Calculations on WPd₂ intermetallic in Immm (+2% biaxial strain in the (001) plane) with DFT (r2SCAN) yield a min. optical phonon freq. at Γ (imag. as negative) of 103.3 cm-1.
Calculations on Zr₂V₃Cr intermetallic in R-3m with MACE-MPA-0 (machine-learned potential) (remark: doubtful: it relaxed to a cell whose proportions differ from the given one's by over 8%) yield a min. optical phonon freq. at Γ (imag. as negative) of 121.8 cm-1.
Calculations on the barium lutetium silver oxide Ba₂LuAgO₄ in P4/mmm (on the lattice of Ba2ScAgO4) with MACE-MPA-0+D3(BJ) (machine-learned potential) yield a min. optical phonon freq. at Γ (imag. as negative) of 73.90 cm-1.
With DFT (r2SCAN), we obtain for HfSn3O8 in P-4m2 (-1.5% uniaxial strain along [001]) a min. optical phonon freq. at Γ (imag. as negative) of 45.24 cm-1, a mean electronic dielectric constant ε_∞ of 3.778, an orientationally averaged refractive index in the long-wavelength limit of 1.944 and an optical anisotropy Δn (n_e − n_o) of 0.021.
Calculations on the strontium thorium bromide SrThBr₆ in R-3 (+2% biaxial strain in the (0001) plane, other dimensions held) with DFT (r2SCAN) yield a min. optical phonon freq. at Γ (imag. as negative) of 37.17 cm-1, a mean electronic dielectric constant ε_∞ of 3.058, an orientationally averaged refractive index in the long-wavelength limit of 1.749 and an optical anisotropy Δn (n_e − n_o) of 0.011.
Calculations on Nb₅Mo intermetallic in Cmmm with DFT (r2SCAN) yield a min. optical phonon freq. at Γ (imag. as negative) of 122.8 cm-1.
With DFT (PBEsol), we obtain for Zr4TiZn in P4/mmm a min. optical phonon freq. at Γ (imag. as negative) of 60.51 cm-1.
With hybrid DFT (HSE06), we obtain for CuZn₂Ga intermetallic in P4/mmm a min. optical phonon freq. at Γ (imag. as negative) of 101.5 cm-1.
Calculations on Hg₃SSe₂ in P3m1 (at 2 GPa) with DFT (r2SCAN) yield a min. optical phonon freq. at Γ (imag. as negative) of 13.06 cm-1.
Calculations on the lead mercury tin selenide Pb₂HgSnSe₄ in R-3m with PET-OMat-S (machine-learned potential) yield a min. optical phonon freq. at Γ (imag. as negative) of 19.63 cm-1.
Calculations on Co2NiGe2 in R3m with MACE-MPA-0 (machine-learned potential) yield a min. optical phonon freq. at Γ (imag. as negative) of 116.4 cm-1.
With PBE0, we obtain for ordered MgZn₀.₅Cd₀.₅SnO₄ in Imm2 a min. optical phonon freq. at Γ (imag. as negative) of 120.6 cm-1.